First-principles data

VS (Fm-3m) by vdW-DF-cx (remark: not the ground state) → electronic density of states near the Fermi level (within about 0.2 eV) 1.694 states/eV per atom, average vF 1.566 10⁵ m/s, spin polarization near the Fermi level 86.66 %, highest spin moment of any atom 2.451 μ_B
Ni2C (No. 58) by LDA → electronic density of states near the Fermi level (within about 0.2 eV) 0.245 states/eV per atom